Computed values

r2SCAN meta-GGA predicts that lithium boride (Li₇B₂) (space group #59) has a ρ_calc of 0.80 g/cm³, an energy relative to competing phases of 25 meV per atom, an E_coh of 2.69 eV per atom and a total density of states (TDOS) at EF of 0.31 per eV per atom.

r2SCAN meta-GGA predicts that lithium titanium tungsten oxide (Li₂TiWO₆) (space group #7) has a ρ_calc of 5.45 g/cm³ and an E_coh of 5.95 eV per atom.

r2SCAN+U predicts that calcium cobalt oxide (CaCo₄O₅) (space group #15) has a ρ_calc of 4.56 g/cm³.

DFT (PBEsol) gives CaF2 (space group Fm-3m) (+3% biaxial strain in the (001) plane) a ρ_calc of 3.110 g/cm³, an average nearest-neighbor distance of 2.385 Å, a shortest bond length from Ca to its first coordination sphere of 2.385 Å, a longest Ca–X distance (X = first-shell neighbor) of 2.385 Å and an εzz (z normal to the (001) plane) of -1.558 %. Experimentally, unstrained CaF2 (cubic, Fm-3m) has a density of 3.18 g/cm³ (293 K).

rev-vdW-DF2 gives Cl₂NZr₂ (space group #166) a ρ_calc of 4.97 g/cm³, an energy relative to competing phases of -17 meV per atom and a total density of states (TDOS) at EF of 0.23 per eV per atom.

rev-vdW-DF2 predicts that HNa₃S (space group #167) has a ρ_calc of 1.94 g/cm³.

DFT (PBE) predicts that AsO₆Sb₃ (space group #4) has a ρ_calc of 4.54 g/cm³ and an E_coh of 4.24 eV per atom.

r2SCAN meta-GGA gives the Sc-Mg-Ni compound ScMgNi (space group #63) a ρ_calc of 3.82 g/cm³, an energy relative to competing phases of -1 meV per atom, an E_coh of 3.78 eV per atom and a total density of states (TDOS) at EF of 0.63 per eV per atom.

r2SCAN+U predicts that potassium scandium vanadium oxide (KScV₃O₅) (space group #6) has a ρ_calc of 4.59 g/cm³ and an energy relative to competing phases of 31 meV per atom.

r2SCAN meta-GGA gives O₈OsS₂Tl (space group #12) a ρ_calc of 5.61 g/cm³, an energy relative to competing phases of 39 meV per atom and an E_coh of 4.42 eV per atom.

r2SCAN+rVV10 gives pyrite-type lead dioxide a ρ_calc of 10.38 g/cm³, an energy relative to competing phases of 22 meV per atom, an E_coh of 3.94 eV per atom and a total density of states (TDOS) at EF of 0.04 per eV per atom. Experiment gives PbO2 (plattnerite, P42/mnm) a density of 9.375 g/cm³ (given as specific gravity). Experiment gives PbO2 (rutile, P42/mnm) a cohesive energy of 232.3 kcal/mol.

r2SCAN+rVV10 predicts that the Li-Ca-Yb-Bi compound Li₅CaYbBi₃ (space group #107) has a ρ_calc of 6.36 g/cm³, an energy relative to competing phases of 18 meV per atom and an E_coh of 2.81 eV per atom.

r2SCAN meta-GGA gives Ta2VN3 (space group P3) a ρ_calc of 11.72 g/cm³, an E_coh of 7.11 eV per atom and a total density of states (TDOS) at EF of 0.109 per eV per atom.

r2SCAN+rVV10 gives barium hydride iodide (space group #129) a ρ_calc of 5.16 g/cm³, an energy relative to competing phases of -51 meV per atom and an E_coh of 3.47 eV per atom. Experiment gives it a density of 4.8 g/cm³ (PbClF type, 298 K).

r2SCAN meta-GGA gives cesium lithium germanide (Cs₂Li₂Ge) (space group #164) a ρ_calc of 2.66 g/cm³, an energy relative to competing phases of 91 meV per atom, an E_coh of 1.83 eV per atom and a total density of states (TDOS) at EF of 0.55 per eV per atom.

r2SCAN meta-GGA predicts that silver palladium chloride (Ag₂PdCl₆) (space group #162) has a ρ_calc of 4.49 g/cm³ and an E_coh of 2.57 eV per atom.

r2SCAN+U gives tungsten molybdenum fluoride (WMoF₆) (space group #123) a ρ_calc of 4.67 g/cm³.

r2SCAN+U predicts that AsCs₂FeO₅ (space group #40) has a ρ_calc of 4.23 g/cm³ and an energy relative to competing phases of 9 meV per atom.

r2SCAN+rVV10 predicts that Pb2ReO4F3 (space group Pmn21) has a ρ_calc of 7.66 g/cm³ and an E_coh of 4.94 eV per atom.

r2SCAN meta-GGA gives K3MnAs2 (space group Ibam) a ρ_calc of 2.80 g/cm³, an energy relative to competing phases of 64 meV per atom, an E_coh of 2.46 eV per atom and a total density of states (TDOS) at EF of 0.22 per eV per atom.

r2SCAN+rVV10 gives W2Te3Se (space group Pmn21) a ρ_calc of 9.14 g/cm³, an energy relative to competing phases of 53 meV per atom, an E_coh of 4.69 eV per atom and a total density of states (TDOS) at EF of 0.10 per eV per atom.

r2SCAN+rVV10 predicts that cobalt manganese sulfide (CoMnS₂) (space group #26) has a ρ_calc of 3.82 g/cm³ and an E_coh of 4.42 eV per atom.

DFT (PBEsol) gives IrPd3 (space group Pm-3m) a ρ_calc of 14.80 g/cm³, an average nearest-neighbor distance of 2.727 Å, an a-axis length of 3.857 Å, an average distance from Pd to its 12 nearest neighbors of 2.727 Å and an average distance from Ir to its 12 nearest neighbors of 2.727 Å.

r2SCAN+rVV10 gives Br₂Mn₅Se₄ (space group #5) a ρ_calc of 4.49 g/cm³, an energy relative to competing phases of 108 meV per atom and an E_coh of 3.73 eV per atom.